We ran MACE-MPA-0 (machine-learned potential) on silicon dioxide [P6322, hexagonal] and found that its cell volume is 195.2 Å³, its number of formula units Z is 4 and its volume per atom is 16.26 Å³.

When Ba2PbGeO6 [P4/mmm, tetragonal] is calculated with DFT (PBEsol), the cell volume V is 139.5 Å³ and the number of formula units Z is 1.

We ran hybrid DFT (HSE06) on Li2HgTe2 [I4/mmm, tetragonal] and found that its unit cell volume is 304.9 Å³ and its number of formula units Z is 2.

We ran DFT (PBE) on antifluorite rubidium telluride and found that its unit cell volume is 637.2 Å³ and its number of atoms in the cell is 12.

We ran DFT (PBEsol) on SrHgO2 [R-3m] and found that its cell volume V (hexagonal axes, Z = 3) is 238.6 Å³.

We ran DFT (PBEsol) on MgSc5Ni6 [Immm] and found that its unit cell volume (Z = 2) is 359.8 Å³.

When Ti4TaPd3 [P4/mmm] is calculated with DFT (r2SCAN), the cell volume V is 127.9 Å³ and the number of formula units Z is 1.

We ran DFT (r2SCAN) on LiBiS2 [R-3m, rhombohedral] and found that its unit cell volume (hexagonal axes, 12 atoms) is 258.4 Å³.

When Co3AuSi6 [R-3m, rhombohedral] is calculated with DFT (PBE), the unit-cell volume (hexagonal axes, 30 atoms) is 412.2 Å³.

When La2ZrO5 [Pnma] is calculated with hybrid DFT (HSE06), the unit-cell volume is 497.6 Å³, the number of atoms in the cell is 32 and the volume per atom is 15.55 Å³.

We ran DFT (r2SCAN) on Cu5ScS4 [P-42m, tetragonal] and found that its unit cell volume is 167.2 Å³ and its number of formula units Z is 1.

We ran DFT (r2SCAN) on cubic antiperovskite Ca3PN and found that its volume of the conventional unit cell is 103.8 Å³, its number of atoms in the cell is 5 and its volume per atom is 20.75 Å³.

When MnFe2SiN4 [I-42m, tetragonal] is calculated with DFT (r2SCAN), the volume of the conventional unit cell (Z = 2) is 173.1 Å³.

When RbTl3La2In2O8 [C2/m, monoclinic] is calculated with DFT (PBEsol), the volume of the conventional unit cell (Z = 2) is 547.5 Å³.

When MgMoN2 [P63/mmc] is calculated with PET-OMAD-S (machine-learned potential), the unit cell volume is 76.53 Å³ and the number of atoms in the cell is 8.

We ran DFT (PBEsol) on CsNaH4N2 [Pm, monoclinic] and found that its unit-cell volume (8 atoms) is 126.4 Å³ and its volume per atom is 15.80 Å³.

When LiRh8 [I4/mmm] is calculated with DFT (r2SCAN), the volume of the unit cell (18 atoms) is 245.9 Å³.

We ran hybrid DFT (HSE06) on Sr2PbS4 [P21/m] and found that its unit cell volume (Z = 2) is 394.9 Å³.

We ran DFT (r2SCAN) on Hf2Rh4GaSb [P4/mmm] and found that its volume of the unit cell is 128.2 Å³ and its number of atoms in the cell is 8.

When Sn2Ge3SeTe4 [Imm2, orthorhombic] is calculated with DFT (PBEsol), the unit-cell volume is 543.0 Å³ and the number of atoms in the cell is 20.

When PdBrCl [Cc, monoclinic] is calculated with rev-vdW-DF2, the cell volume (Z = 4) is 302.2 Å³ and the volume per atom is 25.18 Å³.

When HfZr2Pt3Ga3 [Amm2, orthorhombic] is calculated with PET-OMAD-S (machine-learned potential), the cell volume (18 atoms) is 308.6 Å³ and the volume per atom is 17.14 Å³.

When α-iron is calculated with DFT (r2SCAN), the cell volume V (2 atoms) is 23.54 Å³ and the volume per atom is 11.77 Å³.

We ran DFT (r2SCAN) on Ca3Y6Cu5Si5 [P-6m2, hexagonal] and found that its conventional cell volume is 458.7 Å³ and its number of formula units Z is 1.